r²SCAN shifted to the HSE06 gap predicts that ordered ZnSiAs0.5P1.5 [C2] has a refractive index at 589 nm at 14° to the c axis of 3.37, a b-axis refractive index at 589 nm of 3.37 and a principal refractive index at 589 nm (13° from a) of 3.40.
r²SCAN shifted to the HSE06 gap gives Rb2BiMoO4(PO4) [Ibca] a refractive index n along [100] at λ = 589 nm of 1.84, a b-axis refractive index at 589 nm of 1.87 and a real part of the refractive index for E ∥ c at 589 nm of 1.85.
r²SCAN+rVV10 shifted to the HSE06 gap predicts that CsP5 [Pmc21] has a refractive index n along [100] at λ = 589 nm of 3.09, a b-axis refractive index at 589 nm of 2.71 and a real part of the refractive index for E ∥ c at 589 nm of 3.48.
r²SCAN+U shifted to the HSE06 gap gives Ca3Co4O9 [P1] a refractive index at 589 nm for light polarized at 28° to b of 2.10, a refractive index at 589 nm at 33° to the c axis of 2.11 and a principal refractive index at 589 nm (13° from a) of 2.19.
r²SCAN+rVV10 shifted to the HSE06 gap predicts that HgInS [C2/m] has a b-axis refractive index at 589 nm of 3.27, a refractive index at 589 nm at 8° to the c axis of 3.90 and a refractive index at 589 nm nearly normal to the bc plane of 4.55.
r²SCAN shifted to the HSE06 gap gives BaCu2V2O8 [P-1] a principal refractive index at 589 nm (62° from a) of 2.06, a refractive index at 589 nm at 24° to the c axis of 2.10 and a refractive index at 589 nm for light polarized at 27° to b of 2.17.
r²SCAN+rVV10 shifted to the HSE06 gap predicts that C20H28MgNa2O26 [C2/m] has a principal refractive index at 589 nm (22° from a) of 1.47, a refractive index at 589 nm at 34° to the c axis of 1.83 and a b-axis refractive index at 589 nm of 1.85.
r²SCAN+rVV10 shifted to the HSE06 gap gives K2UNp2S6 [C2/m] a n(589 nm, E ⊥ ab) of 2.08, a b-axis refractive index at 589 nm of 2.74 and a refractive index n along [100] at λ = 589 nm of 3.08.